First-principles data

Q: What does r²SCAN give for CsRuRhP2 in I-4m2?
A: The ΔE_hull is 0.0 meV/atom, the E_coh is 4.69 eV/atom, the total DOS at the Fermi energy is 0.28 per eV per atom, the γ_bare is 3.25 mJ/(mol K²) and the mass density is 5.85 g/cm3.

Q: What does r²SCAN give for AlHf₃N in Cmcm?
A: The S_vib at 50 K is 12.5 J/(mol K), the S_vib at 100 K is 45.5 J/(mol K), the S_vib at 200 K is 101.5 J/(mol K), the S_vib at 298 K is 142.5 J/(mol K), the S_vib at 600 K is 223.5 J/(mol K) and the S_vib at 1000 K is 286.0 J/(mol K).

Task: estimate the r²SCAN result for Ru2AlSi in P4/mmm.
Answer: ΔE_hull 0.0 meV/atom, E_coh 5.98 eV/atom, total DOS at the Fermi energy 0.41 per eV per atom, γ_bare 3.84 mJ/(mol K²) and mass density 8.40 g/cm3

Q: What does PBEsol+DMFT give for NiTaSi in R3̄m?
A: The Sommerfeld coefficient γ is 3.843 mJ/(mol K²).

Q: What does r²SCAN give for Al₃Ir₂NiHf₂Sc in Amm2?
A: The ΔE_hull is 28 meV/atom, the E_coh is 6.06 eV/atom, the total DOS at the Fermi energy is 0.49 per eV per atom, the γ_bare is 10.44 mJ/(mol K²), the mass density is 10.38 g/cm3 and the formation energy per atom including spin-orbit coupling is -0.898 eV/atom.

Task: estimate the PBEsol+DMFT result for Sn₂MoS₆ in P3̄1m.
Answer: Sommerfeld coefficient γ 6.912 mJ/(mol K²)

Q: What does PBEsol+DMFT give for VWMoRu in F-43m?
A: The Sommerfeld coefficient γ is 11.860 mJ/(mol K²).

Task: estimate the r²SCAN result for PdHf₂ in Fd3̄m.
Answer: ΔE_hull 68 meV/atom, E_coh 6.05 eV/atom, total DOS at the Fermi energy 1.04 per eV per atom, γ_bare 7.32 mJ/(mol K²), mass density 12.88 g/cm3 and formation energy per atom including spin-orbit coupling -0.451 eV/atom

Q: What does r²SCAN+rVV10 give for TaAlGeOx glass (Ta:Al:Ge = 60:24:16) (remark: a learned potential made the glass)?
A: The vibrational entropy (300 K) is 2.25 k_B per atom and the energy of zero-point motion is 76.9 meV/atom.

Q: What does r²SCAN+rVV10 give for ZnGaSnWOx glass (Zn:Ga:Sn:W = 50:23:15:12) (remark: a learned potential made the glass)?
A: The vibrational entropy (300 K) is 2.60 k_B per atom and the energy of zero-point motion is 65.9 meV/atom.

Task: estimate the r²SCAN+rVV10 result for CHKN₄O in P2₁/c.
Answer: S_vib at 50 K 16.8 J/(mol K), S_vib at 100 K 48.0 J/(mol K), S_vib at 200 K 96.0 J/(mol K), S_vib at 298 K 132.0 J/(mol K), S_vib at 600 K 219.2 J/(mol K) and S_vib at 1000 K 300.8 J/(mol K)

Q: What does r²SCAN+DMFT at 600 K with a fixed double counting give for Ti₁₃Sc₁₀N₂₇ in C2/m (double counting: fixed, bands: r2scan, kelvin: 600)?
A: The minimum of the magnetic-ion character at the VBM and at the CBM (DMFT, 0 if gapless or if the gap is set by a wide band) is 0.00 % and the electronic heat capacity coefficient by DMFT is 10 mJ/(mol K²).